Simulation summary

Within HSE06 hybrid DFT, B1 LaN(311) surface (terminated by half a layer of La over N, from the bulk band edges) is found to have an E<sub>vac</sub> − E<sub>CBM</sub> of 1.69 eV.
Within HSE06 hybrid DFT, Sn<sub>2</sub>Te<sub>5</sub>(001) surface (space group C2/m, No. 12) (terminated by half a layer of Te over Te and Sn, from the bulk band edges) is found to have an E<sub>vac</sub> − E<sub>CBM</sub> of 4.41 eV.
Within HSE06 hybrid DFT, the (112) surface of TiGeO4 (space group I-4m2) (ending in 2 O over TiGe, from the bulk band edges) is found to have an E<sub>vac</sub> − E<sub>CBM</sub> of 5.21 eV.
AlFeSm<sub>3</sub>S<sub>7</sub>(10-10) surface (space group P6<sub>3</sub>, No. 173) (terminated by half a layer of Fe over 2 S, from the bulk band edges) was studied in r2SCAN meta-GGA (remark: 4f levels left out), where its E<sub>vac</sub> − E<sub>CBM</sub> equals 4.34 eV.
Within HSE06 hybrid DFT, Ru<sub>3</sub>Nb<sub>2</sub>Ge<sub>2</sub>(01-15) surface (space group R3m, No. 160) (terminated by Nb over Ru and Ge, from the bulk band edges) is found to have an E<sub>vac</sub> − E<sub>CBM</sub> of 3.29 eV.
MgBa<sub>3</sub>GeN<sub>4</sub>(011) surface (space group Pnna, No. 52) (terminated by Ge over BaN, from the bulk band edges) was studied in r2SCAN meta-GGA, where its E<sub>vac</sub> − E<sub>CBM</sub> equals 1.41 eV.
CO<sub>2</sub>(100) surface (space group P4<sub>2</sub>/mnm, No. 136) (terminated by O over C, from the bulk band edges) was studied in r2SCAN+rVV10, where its E<sub>vac</sub> − E<sub>CBM</sub> equals 2.09 eV.
Within HSE06 hybrid DFT, the (111) surface of double perovskite Ba2ScNbO6 (space group Fm-3m) (ending in half a plane of Sc over BaO3, from the bulk band edges) is found to have an E<sub>vac</sub> − E<sub>CBM</sub> of -0.05 eV.
Within TASK, Cd<sub>2</sub>PbSTe<sub>2</sub>(11-20) surface (space group P3m1, No. 156) (11.7 Å film) is found to have an E<sub>vac</sub> − E<sub>CBM</sub> of 2.62 eV.
The (011) surface of CdAsP (space group I212121) (ending in half a plane of Cd over As, from the bulk band edges) was studied in r2SCAN meta-GGA, where its E<sub>vac</sub> − E<sub>CBM</sub> equals 3.43 eV.
Within optPBE-vdW, the (100) surface of In2AlNAs2 (space group I-4m2) (4.0 Å film) is found to have an E<sub>vac</sub> − E<sub>CBM</sub> of 4.42 eV.
C<sub>12</sub>H<sub>16</sub>CaK<sub>2</sub>N<sub>12</sub>O<sub>16</sub>(22-1) surface (space group C2/m, No. 12) (terminated by HO (out of HON) over H (out of C<sub>2</sub>H<sub>2</sub>ON), CN (out of CHN), HO<sub>2</sub>, half a layer of K<sub>2</sub>C<sub>2</sub>, HON, H (out of CHN), C<sub>2</sub>HON (out of C<sub>2</sub>H<sub>2</sub>ON), N (out of HON) and CHON, from the bulk band edges) was studied in HSE06 hybrid DFT, where its E<sub>vac</sub> − E<sub>CBM</sub> equals 1.22 eV.